First-principles data

La4GeTe3 (Cmmm) by r2SCAN+rVV10 => magnetic moment 0.00 μB/formula unit
In2AlCo4Ge (Pmmm) by DFT (PBEsol) (remark: another spin order may be lower) => magnetic moment 1.84 μB/formula unit
Re2V2Al2O15 (R-3m) by DFT-LDA => magnetic moment 0.00 μB/formula unit
SnMn3 (P63/mmc) by r2SCAN+D4 (remark: in its own antiferromagnetic order) => magnetic moment 0.00 μB/formula unit
Fe6TeSe5 (R3) by DFT-LDA => magnetic moment 0.00 μB/formula unit
InAlO3 (P63/mmc) by DFT (PBE) => magnetic moment 0.00 μB/formula unit
U2TiO6 (C2/c) by r2SCAN meta-GGA (remark: the magnetic order is undecided) => magnetic moment 4.00 μB/formula unit
PtBrCl (Cm) by HSE06+D3 => magnetic moment 0.00 μB/formula unit
Ni4MgH4 (I4/m) by DFT (PBEsol) => magnetic moment 0.00 μB/formula unit
VSrHO2 (P4/mmm) by r2SCAN meta-GGA => magnetic moment 0.00 μB/formula unit
AgCo (Cmmm) by r2SCAN meta-GGA (remark: another spin order may be lower) => magnetic moment 1.93 μB/formula unit
Tc2WAs (Fm-3m) by r2SCAN+rVV10 => magnetic moment 0.63 μB/formula unit